Computed values

| Crystal | Symmetry | System | Functional | Enthalpy of formation [eV per atom] |
|---|---|---|---|---|
| SrGeOSe2 | P2_12_12_1, orthorhombic | - | r2SCAN+rVV10 | -1.66 |
| CeMgGa | P-62m, hexagonal | - | r²SCAN | -0.49 |
| MgZr4N3 | P6_3/mmc, hexagonal | no spin | r²SCAN | -1.46 |
| Li2ZnPbO4 | I-42m, tetragonal | - | r²SCAN | -1.61 |